amorphous Si45B30Ge25 oxide by r2SCAN (remark: a learned potential made the glass) => low-frequency dielectric constant 3.962
amorphous Ge–Si–Te–Se (23 at.% Ge, 5 at.% Si, 62 at.% Te and 10 at.% Se) by r2SCAN (remark: a learned potential made the glass) => low-frequency dielectric constant 20.165
amorphous As–Se (48 at.% As and 52 at.% Se) by r2SCAN (remark: a learned potential made the glass) => low-frequency dielectric constant 11.878
amorphous Ti0.59Ta0.41Ox by r2SCAN (remark: a learned potential made the glass) => low-frequency dielectric constant 24.038
amorphous Ge34Te42Se24 by r2SCAN (remark: a learned potential made the glass) => low-frequency dielectric constant 21.638
amorphous Zr0.65Ti0.22Bi0.13Ox by r2SCAN (remark: a learned potential made the glass) => low-frequency dielectric constant 27.0
amorphous tin gallium indium oxide (Sn0.66Ga0.18In0.16O1.83) by r2SCAN (remark: a learned potential made the glass) => low-frequency dielectric constant 14.717
amorphous Ge–Se–S (9 at.% Ge, 81 at.% Se and 10 at.% S) by r2SCAN (remark: a learned potential made the glass) => low-frequency dielectric constant 8.054